| Formula | Symmetry | Theory | Remark | Result |
|---|---|---|---|---|
| Cs$_2$NiCl$_5$ | I4mm, no. 107 | r²SCAN+rVV10 | - | unit cell volume 504.7 Å³; number of formula units Z 2; volume per atom 31.55 Å³ |
| EuGe2-type BaSi$_2$ | - | LDA | - | unit cell volume (Z = 1) 72.09 Å³ |
| TiMoAl$_6$ | Cmmm, no. 65 | SCAN | - | volume of the unit cell 241.3 Å³; number of formula units Z 2 |
| Cs$_2$ZrO$_3$ | Cmcm, no. 63 | r²SCAN0 | - | cell volume V 515.8 Å³; number of formula units Z 4 |
| Ca$_2$Al$_2$Se$_5$ | Ima2, no. 46 | HSE06 | - | unit-cell volume 884.1 Å³; number of formula units Z 4 |
| MgRuCoSi | F$\bar{4}$3m, no. 216 | SevenNet-0 (machine-learned potential) | - | conventional cell volume 203.1 Å³; number of atoms in the cell 16; volume per atom 12.69 Å³ |
| YAlPAs | R3m, no. 160 | PBE | - | volume of the conventional unit cell (hexagonal axes, 12 atoms) 322.0 Å³ |
| KNaZrCl$_6$ | I$\bar{4}$, no. 82 | PBEsol | - | unit cell volume 482.6 Å³; number of atoms in the cell 18 |
| CsKLi$_2$ZrS$_4$ | P2, no. 3 | r²SCAN+SOC | - | unit cell volume (Z = 1) 251.4 Å³ |
| ZnBr$_3$Cl | Pmma, no. 51 | r²SCAN+rVV10 | - | cell volume (Z = 2) 292.3 Å³ |
| ZrBiH | P$\bar{6}$m2, no. 187 | optB86b-vdW | - | volume of the conventional unit cell 51.51 Å³; number of formula units Z 1 |
| AuRhSe$_2$ | R$\bar{3}$m, no. 166 | PET-OMAD-S (machine-learned potential) | - | volume of the unit cell (hexagonal axes, Z = 3) 256.2 Å³ |
| SnO | P213 | PBEsol | - | unit cell volume 140.7 Å³; number of formula units Z 4 |
| cinnabar-phase HgSe | P3$_1$21, no. 152 | SevenNet-l3i5 (machine-learned potential) | - | unit cell volume (Z = 3) 151.8 Å³ |
| Mg$_2$ZnCdS$_4$ | I$\bar{4}$, no. 82 | PBEsol | - | unit cell volume 354.9 Å³; number of formula units Z 2 |
| L12 MgAg3 | Pm-3m | LDA | - | unit cell volume 65.16 Å³; number of atoms in the cell 4 |
| CaMgSi | P$\bar{6}$2m, no. 189 | r²SCAN | - | cell volume 204.0 Å³; number of formula units Z 3 |
| chalcopyrite CuBSe$_2$ | I$\bar{4}$2d, no. 122 | WC | - | cell volume V (Z = 4) 270.9 Å³; volume per atom 16.93 Å³ |
| PuGe | Pnma | MACE-MPA-0 (machine-learned potential) | doubtful: it relaxed to a cell whose proportions differ from the given one's by over 8% | cell volume V 189.2 Å³; number of atoms in the cell 8; volume per atom 23.65 Å³ |
| Cr3FeS4 | I-42m | PBEsol | doubtful | unit-cell volume (Z = 2) 285.3 Å³; volume per atom 17.83 Å³ |
| NaMo$_6$Se$_2$S$_6$ | R$\bar{3}$, no. 148 | r²SCAN | - | cell volume (hexagonal axes, Z = 3) 875.7 Å³ |
| LaCuOS | Cmme | PBEsol | - | unit cell volume 281.5 Å³; number of formula units Z 4 |
| AgSbF$_6$ | R$\bar{3}$, no. 148 | r²SCAN | doubtful: it relaxed to a cell whose proportions differ from the given one's by over 8% | volume of the conventional unit cell (hexagonal axes, Z = 3) 379.1 Å³ |
| Ba$_2$Pd$_2$Ge | Fdd2, no. 43 | r²SCAN+rVV10 | - | cell volume 1027 Å³; number of formula units Z 8 |
| Ca$_2$SeS | R$\bar{3}$m, no. 166 | r²SCAN | - | unit cell volume (hexagonal axes) 295.0 Å³; number of formula units Z 3 |
| SnMo$_3$S$_7$Te | P3m1, no. 156 | rev-vdW-DF2 | - | unit cell volume (Z = 1) 236.9 Å³; volume per atom 19.75 Å³ |
| MgCd$_2$SeS$_2$ | Cc, no. 9 | r²SCAN+rVV10 | - | unit cell volume (24 atoms) 605.0 Å³ |
| CsKSn2As2 | Pm | r²SCAN | - | unit-cell volume (6 atoms) 212.5 Å³ |
| α-quartz GeO2 | P3121 | rigid-ion Morse (force field) | - | volume of the unit cell (Z = 3) 149.6 Å³ |
| Li2TeO4 | P2/c | r²SCAN | - | unit cell volume 149.8 Å³; number of atoms in the cell 14 |
| BaPt2As2 | I4/mmm | MACE-MPA-0 (machine-learned potential) | - | volume of the conventional unit cell 430.5 Å³; number of atoms in the cell 20; volume per atom 21.52 Å³ |
| ordered Sr$_{0.5}$Ca$_{0.5}$CuP | P$\bar{3}$m1, no. 164 | PBEsol | doubtful: it relaxed to a cell whose proportions differ from the given one's by over 8% | cell volume 113.5 Å³; number of atoms in the cell 6 |